Simulation summary

HSE06 run on BeZnSe2 (space group P-4m2) finished: volume of the conventional unit cell = 79.88 Å³, number of atoms in the cell = 4
r2SCAN+rVV10 run on GdLaH2Cl4 (space group P-6m2) finished: volume of the unit cell = 170.8 Å³, number of atoms in the cell = 8